DFT results

Within r²SCAN, an Ag₈In(100) slab (I4/mmm) (top layer half a layer of Ag₂In, then 3 Ag) is found to have a surface energy of 1.03 J/m².
Within r²SCAN, ZrSi2-type Ge₂Lu is found to have a volume of 20.0 Å³ per atom.
Within GGA-PBEsol, SZn (R3m) (with the lattice vectors of ZnSe) is found to have a static dielectric constant of 11.6. When unstrained SZn (cubic, F-43m) is measured, the static permittivity is 8 (298 K).
A neutral O vacancy (next to 1 Hf) in La4HfZrO10 (Amm2) (48-atom cell, from the pure elements) was studied in r²SCAN, where its formation energy equals 6.77 eV.
The (001) surface of BaAg4Sb2 (P42/mnm) (11.2 Å film) was studied in vdW-DF2 (remark: doubtful: it includes the strain energy of another functional's geometry), where its surface energy equals 0.55 J/m².
CdCsSe₃Sm (Cmcm) was studied in r²SCAN+rVV10, where its electrons per atom (filled shells, Cs 5p) equals 6.0, its band centre from the valence band top (filled shells, Cs 5p) equals -7.84 eV, its electrons per atom (filled shells, Sm 5d) equals 1.9, its electrons per atom (filled shells, Cd 4d) equals 10, its band centre from the valence band top (filled shells, Cd 4d) equals -8.03 eV and its electrons per atom (filled shells, Se 4p) equals 4.9.
As₄Ga₂HgSn (I4̄2m) was studied in r²SCAN, where its lowest optical phonon at the zone centre (negative if imaginary) equals 44.35 cm⁻¹, its mean lattice thermal conductivity at 300 K equals 5.133 W/(m K), its lattice thermal conductivity along the c axis at 300 K equals 4.506 W/(m K) and its mean lattice thermal conductivity at 300 K with a single isotope of each element equals 5.184 W/(m K).
Within r²SCAN+rVV10, BaSrW2O8 (I-4) is found to have a hole mass (harmonic mean over directions) of 2.615 m_e and an energy of mixing from BaWO4 and SrWO4 in the I41/a structure of 10.25 meV/atom.
Co incorporated on the W sublattice in ordered W₀.₅Mo₀.₅S₂ (P6̄m2) (at the defect's most favorable μ limit) was studied in r²SCAN+rVV10 with HSE06 band edges, where its formation energy with Fermi level at valence band top (charge +1) equals 2.63 eV, its formation energy with Fermi level at valence band top (charge 0) equals 2.59 eV, its formation energy with Fermi level at valence band top (charge -1) equals 3.44 eV, its formation energy with Fermi level at valence band top (charge -2) equals 4.51 eV and its formation energy with Fermi level at valence band top (charge -3) equals 6.44 eV.
Within WC, SiTa (Cmcm) (remark: doubtful: it includes the strain energy of another functional's geometry) is found to have a formation energy of -0.45 eV per atom.
hexagonal K₃As (0001)/rhombohedral AlF₃ (101̄1) was studied in r²SCAN+rVV10 with HSE06 band edges, where its valence offset (film less substrate) equals 8.56 eV and its conduction offset (film less substrate) equals -1.46 eV.
Within r²SCAN, LaPd₂Sn₂ (P2₁/m) is found to have a mean Bader charge (La) of 1.60 e, a mean Bader charge (Pd) of -0.93 e and a mean Bader charge (Sn) of 0.13 e.
Bi₂In₂STe₅ (R3m) was studied in HISS, where its calculated band gap equals 0.59 eV.
Within r²SCAN+rVV10, SnTe₂ (Pbca) (remark: has imaginary modes; without LO-TO splitting) is found to have a highest zone-center phonon frequency of 166 cm⁻¹.
wolframite-type ScTaO4 (P2/c) (-2% uniaxial strain along [010]) was studied in HSE, where its calculated band gap equals 5.80 eV.
Within r²SCAN, INiO₆Sr (C2) is found to have an elastic constant (C44) of 42.4 GPa, an elastic constant (C55) of 45.4 GPa, an elastic constant (C66) of 53.3 GPa, an elastic constant (C15) of 16.2 GPa, an elastic constant (C25) of -20.6 GPa and an elastic constant (C35) of -0.6 GPa.